Within DFT (r2SCAN), Yb3Rh2H12 [P-3m1] is found to have an average net Bader charge per Yb atom of 1.59 e, an average net Bader charge per Rh atom of -0.02 e and an average net Bader charge per H atom of -0.39 e. Within r2SCAN+rVV10 with HSE06 band edges, R-3m CaUO4(01-12) contacted by P63/mmc Sr(0001) (remark: this method failed a lab check: a barrier's change between two metals on one substrate) is found to have an n-type SBH of 0.54 eV and a p-type SBH of 3.05 eV. Cs2PbPuO6 [C2/m] was studied in DFT (r2SCAN), where its total magnetic moment per atom equals 0.00 Bohr magnetons per atom. Na2Fe(SO4)2·2H2O [P21/c] was studied in r2SCAN+U and HSE06, where its low-frequency dielectric constant equals 7.2. Ag2GaAlS4 [I-4] was studied in DD-r2SCANH with spin-orbit coupling, where its smallest vertical gap relative to the band gap Eg, both from DD-r2SCANH equals 0.00 eV. TlMnTiCl6 [Cc] was studied in r2SCAN+U+rVV10, where its Curie temperature (Tc) equals 3.3 K, its mean-field estimate of the ordering temperature equals 12 K, its paramagnetic Curie–Weiss temperature equals 4.7 K and its total magnon bandwidth W_mag equals 7.7 meV. CaLaMg2 [P4/mmm] was studied in DFT (r2SCAN), where its La quadrupolar coupling constant CQ (absolute value) equals 13.2 MHz, its maximum lanthanum nuclear quadrupole resonance (NQR) frequency equals 2.83 MHz, its electric field gradient Vzz at Mg equals 0.11 ×10²¹ V/m², its Mg quadrupolar asymmetry parameter ηQ equals 0.00, its Mg quadrupolar coupling constant CQ (absolute value) equals 0.544 MHz and its maximum magnesium nuclear quadrupole resonance (NQR) frequency equals 0.163 MHz. Within DFT (r2SCAN), VMnIrZn [F-43m] is found to have a size of the spin moment per vanadium atom with spin-orbit interaction included of 1.32 Bohr magnetons, a size of the spin moment per manganese atom with spin-orbit interaction included of 3.44 Bohr magnetons, a size of the spin moment per iridium atom with spin-orbit interaction included of 0.26 Bohr magnetons and a net spin magnetisation including spin-orbit coupling of 2.22 μB per formula unit. Rb2Ac2HfSe6 [C2/m] was studied in r2SCAN+rVV10, where its ΔE_hull equals 65 meV per atom, its cohesive energy (E_coh) equals 4.82 eV atom⁻¹, its density equals 5.45 g/cm^3 and its ΔEf with SOC equals -1.884 eV atom⁻¹. Within hybrid DFT (HSE06), Sr2GaIrO6 [C2/m] is found to have an electronic contribution to the dielectric constant of 5.63, a refr. index of 2.37, a birefringence Δn of 0.025, a normal-incidence reflectivity from ε∞ of 0.166 and an electronic polarizability αe of 17.3 Å³ per formula unit. SnGeTe2 [P4/mmm] was studied in rVV10, where its bulk modulus K equals 43 GPa. orthorhombic LaGaO3 [Pnma] was studied in vdW-DF-cx, where its E_f equals -2.83 eV atom⁻¹. AgAuCu2Co2Sn2 [Pmmm] (1 + 1 superlattice) was studied in OFR2, where its average DOS within approximately ±0.4 eV of the Fermi level equals 0.663 states/eV per atom. Within r2SCAN+rVV10, Cs6PaO6 [R-3] is found to have a total magnetic moment per atom of 0.08 Bohr magnetons per atom. Ga on Hf's site next to Sc on Hf's site in HfZrO4 [Pc] (an ordered alloy) was studied in DFT (r2SCAN) (remark: Ga_Hf–Sc_Hf(-4) can rearrange into a lower defect; some electrons of Ga_Hf–Sc_Hf(-4) may be the host's own; the host may rearrange around Ga_Hf–Sc_Hf(-4)), where its transition level (−2/−4) above Ev equals 4.60 eV. La2Ge2Se [R-3m] (+2.25% shear strain between [0001] and [11-20]) was studied in PET-OMat-S (machine-learned potential), where its strain energy equals 1.657 meV per atom and its shear stress τ equals 0.895 GPa. BeZnTe2 [I-42d] was studied in HISS, where its effective mass of electrons equals 0.32 mₑ. Within hybrid DFT (HSE06), a (001) film of ZnWO4 (about 8 Å thick ({101} on the underlying tetragonal axes), with S for the outermost O) is found to have a calculated Eg of 1.98 eV. Within r2SCAN+D3(BJ), Na replacing Lu (NaLu) (site 2 of 2) in X1-Lu2SiO5 (1 in 8) is found to have a total magnetization of the cell of 2 Bohr magnetons and a maximum site-projected spin moment of 0.464 Bohr magnetons. FeCo14Ge [P4/mmm] was studied in DFT (r2SCAN), where its number of 4p electrons per germanium atom in filled states equals 3.3 and its centre of gravity of the occupied Ge 4p states with respect to the Fermi energy equals -5.02 eV. Within DD-RSH-CAM, a P-on-Si antisite defect (PSi) in Sr2GaSiP [P21/m] (remark: further charges may be stable) is found to have a donor level (+1/0) above Ev of 0.41 eV and a donor level (+1/0) below Ec of 0.01 eV. O replacing Cl (OCl) in InSb2S4Cl [C2/m] (in the growth that favours it most) was studied in r2SCAN+rVV10 with HSE06 band edges, where its defect formation energy at mid-gap equals 0.82 eV. Y3IrAl3GeSi [P-6] was studied in DFT (r2SCAN), where its Re(ε) at 633 nm equals 12 and its imaginary dielectric function ε2(633 nm) equals 20. A H–vacancy defect pair (H_i–V_O) in bixbyite In2O3 was studied in DFT (r2SCAN), where its metastable triple donor level (+3/+2) above Ev equals 1.42 eV.